YInSc5N7 (R3m, rhombohedral) by PET-OMat-S+D3(BJ) (machine-learned potential) → C44 123.4 GPa, Poisson's ratio (Voigt–Reuss–Hill average) 0.219, longitudinal sound velocity vl (polycrystalline) 8.386 km s⁻¹, aggregate shear-wave velocity VS 5.029 km s⁻¹, ΘD (elastic) 726.1 K
VFeSbO6 (P42nm, tetragonal) by r2SCAN+U → dNN(V–O) 1.91 Å, dNN(Sb–O) 1.97 Å, dNN(Fe–O) 1.99 Å
Ni3IrHf4 (R-3m, rhombohedral) by MACE-MPA-0 (machine-learned potential) → compression modulus 160 GPa
AlZn2Ti2 (Cmmm, orthorhombic) by DFT (r2SCAN) → color coordinate L* 77, CIELAB a* (+ red, − green) -1, colour coordinate b* 3, C* (CIELAB color) 3